Crystal, Space group, Theory, Result, measured
ScAgP2S6, No. 163, r²SCAN+rVV10, static-lattice bulk modulus 25 GPa; incompressibility at 0 K 24 GPa; incompressibility at room temperature 21 GPa; isobaric heat capacity at room temperature 216 J/(mol K); heat capacity per unit mass at room temperature 0.530 kJ/(kg K), -
kesterite ZnAg2GeS4, -, r2SCAN, static-lattice bulk modulus 66 GPa; incompressibility at 0 K 64 GPa; incompressibility at room temperature 63 GPa; isobaric heat capacity at room temperature 183.2 J/(mol K), -
Bi2S3O12, No. 15, r2SCAN, static-lattice bulk modulus 38 GPa; isobaric heat capacity at room temperature 284 J/(mol K); heat capacity per unit mass at room temperature 0.401 kJ/(kg K), -
PtNa2H4, No. 139, r2SCAN, static-lattice bulk modulus 26 GPa; incompressibility at 0 K 23 GPa; incompressibility at room temperature 21 GPa; isobaric heat capacity at room temperature 108.5 J/(mol K); heat capacity per unit mass at room temperature 0.442 kJ/(kg K), -
Li4O3H3Br, No. 11, r2SCAN, static-lattice bulk modulus 21 GPa; incompressibility at 0 K 19 GPa; incompressibility at room temperature 17 GPa; isobaric heat capacity at room temperature 185 J/(mol K); heat capacity per unit mass at room temperature 1.17 kJ/(kg K), -
Bi3Se4, No. 166, r²SCAN+rVV10, static-lattice bulk modulus 34 GPa; isobaric heat capacity at room temperature 177.1 J/(mol K); heat capacity per unit mass at room temperature 0.188 kJ/(kg K); Cel 2.1 J/(mol K), -
orthorhombic YF3, No. 62, r2SCAN, static-lattice bulk modulus 116 GPa; isobaric heat capacity at room temperature 87.6 J/(mol K); heat capacity per unit mass at room temperature 0.599 kJ/(kg K), heat capacity = 86.9 J/(mol K) (298 K)
orthorhombic Ba2SiO4, -, r2SCAN, static-lattice bulk modulus 79 GPa; incompressibility at 0 K 77 GPa; incompressibility at room temperature 73 GPa; isobaric heat capacity at room temperature 137.2 J/(mol K); heat capacity per unit mass at room temperature 0.374 kJ/(kg K), heat capacity = 134.7 J/(mol K) (296.34 K)